1. Au<sub>3</sub>Ga<sub>2</sub>In<sub>2</sub> in C2/m: r²SCAN L* 88, CIE 1976 a* coordinate 0.00, colour coordinate b* -1, C* (CIELAB color) 1
2. BiLa<sub>3</sub>S<sub>2</sub> in P-3m1: r2SCAN+rVV10 L* 58, CIE 1976 a* coordinate -2, colour coordinate b* -7, C* (CIELAB color) 8
3. La<sub>3</sub>N<sub>6</sub>TaY<sub>2</sub> in C2/m: r²SCAN L* 52, CIE 1976 a* coordinate -9, colour coordinate b* -7, C* (CIELAB color) 11
4. InMgPd<sub>14</sub> in P4/mmm: r²SCAN L* 85, CIE 1976 a* coordinate 1, colour coordinate b* 4, C* (CIELAB color) 4
5. BaGa<sub>4</sub>Pd<sub>2</sub>Pt in R-3m: r²SCAN L* 80, CIE 1976 a* coordinate -1, colour coordinate b* 23, C* (CIELAB color) 23
6. As<sub>2</sub>C<sub>3</sub>Ti<sub>5</sub> in R-3m: r²SCAN L* 75, CIE 1976 a* coordinate 3, colour coordinate b* 1, C* (CIELAB color) 3
7. CuScSi in Pnma: r²SCAN L* 76, CIE 1976 a* coordinate -1, colour coordinate b* 5, C* (CIELAB color) 5
8. BGeNb<sub>2</sub> in P6<sub>3</sub>/mmc: r²SCAN L* 75, CIE 1976 a* coordinate -2, colour coordinate b* 0.00, C* (CIELAB color) 2
9. Au<sub>2</sub>Zr<sub>3</sub> in P4/mmm: r²SCAN L* 79, CIE 1976 a* coordinate -1, colour coordinate b* 8, C* (CIELAB color) 8
10. AgAu<sub>5</sub>Pd<sub>6</sub> in P2/m: r²SCAN L* 80, CIE 1976 a* coordinate 1, colour coordinate b* 6, C* (CIELAB color) 6
11. GeMg<sub>2</sub>Pt<sub>3</sub> in R-3m: r²SCAN L* 83, CIE 1976 a* coordinate -4, colour coordinate b* 4, C* (CIELAB color) 6
12. Ba<sub>2</sub>Te<sub>3</sub> in I4<sub>1</sub>/amd: r2SCAN+rVV10 L* 39, CIE 1976 a* coordinate 20, colour coordinate b* -16, C* (CIELAB color) 26